Crystal & Space group & System & experimental value & Theory & Result \\
\hline
NaTl2YF6 & C2/m & - & - & r2SCAN & electron density of states mass 0.56 m_e; effective density of conduction states at 300 K 1e+19 per cm³; distance to the next conduction band 1.19 eV; hole mass 2.4 m_e; hole density of states mass 9.2 m_e; effective density of valence states at 300 K 7e+20 per cm³ \\
SrBaNBr & R$\bar{3}$m & - & - & r2SCAN+D3(BJ) & mean electronic relative permittivity 4.800; long-wavelength refractive index (mean over directions) 2.191 \\
Fe3Co3Pd2 & P4mm & at 6 GPa & - & PBEsol & density of states within about 0.2 eV of the Fermi level 0.686 states/eV per atom; spin polarisation near the Fermi level -54.63 %; largest spin moment on one atom 2.815 μB \\
FeNi$_{9}$Sb$_{2}$ & P4/mmm & - & - & r2SCAN & formation energy -0.09 eV/atom \\
Rb$_{3}$PbCu$_{2}$F$_{9}$ & P$\bar{3}$m1 & - & - & r2SCAN & site moments (Cu) 0.74 μB \\
Cu$_{2}$PtZrO$_{5}$ & Pnma & - & - & r2SCAN & density 7.45 g/cm³; cohesive energy 5.29 eV/atom \\
manganese chromite & Pnma & - & - & HSE06 & sizes of the largest moments within atomic spheres (Mn) 4.30 μB; sizes of the largest moments within atomic spheres (Cr) 2.43 μB \\
In$_{2}$GaSnSe$_{6}$ & C2/c & - & - & r2SCAN+rVV10 & plasma frequency 1.05 eV; rms Fermi velocity 2.76 ×10⁵ m/s; resistivity times mean free path 128 ×10⁻¹⁶ Ω m²; lowest plasma frequency 0.67 eV; highest plasma frequency 1.30 eV; resistivity times mean free path along best axis 83.3 ×10⁻¹⁶ Ω m² \\
TlGdSiS$_{4}$ & P2$_{1}$ & - & - & r2SCAN+rVV10 shifted to the HSE06 gap & onset of direct absorption at 1 per μm 3.64 eV; calculated onset above band gap 0.15 eV; onset of direct absorption at 10 per μm 4.16 eV; direct absorption at 589 nm 0.00 per μm; efficiency of an ideal solar cell 0.5 μm thick by direct absorption 0.7 % \\
Y$_{3}$Pd$_{2}$Ag & Cmmm & - & - & r2SCAN & states at the Fermi level 0.67 per eV per atom \\
monolayer HfS2 on In(001) & - & - & - & r2SCAN+rVV10 & unrelaxed work of separation 0.474 J/m²; spacing 2.997 Å; work function of the contact 4.060 eV; change of vacuum level on adding the sheet 1.027 eV \\
rhombohedral aluminum carbide & - & [1$\bar{1}$00], [11$\bar{2}$0] shear strain component = +1.2% & unstrained Al4C3 (R-3m): band gap = 3.0 eV (approximate value) & HSE06 & calculated band gap 2.08 eV \\
ScGaO3 & R-3 & holes & - & r2SCAN with spin–orbit coupling & highest power factor over relaxation time (300 K) 50 ×10¹⁰ W/(m K² s); highest power factor over relaxation time (600 K) 63 ×10¹⁰ W/(m K² s); highest power factor over relaxation time (900 K) 64 ×10¹⁰ W/(m K² s) \\
Au$_{6}$Zn$_{5}$Sn & P2/m & - & - & r2SCAN & states at the Fermi level 0.25 per eV per atom \\
Ta$_{6}$CoAs$_{2}$ & P$\bar{6}$2m & - & - & r2SCAN & electrons per atom (filled shells, Ta 5d) 4.1; band centre from the Fermi level (filled shells, Ta 5d) -2.90 eV; electrons per atom (filled shells, Co 3d) 7.8; band centre from the Fermi level (filled shells, Co 3d) -2.80 eV; electrons per atom (filled shells, As 4s) 1.4; band centre from the Fermi level (filled shells, As 4s) -13.17 eV \\
sodium aluminate & P4$_{1}$2$_{1}$2 & (001)-oriented surface & - & r2SCAN+rVV10 & surface energy 1.76 J/m2 \\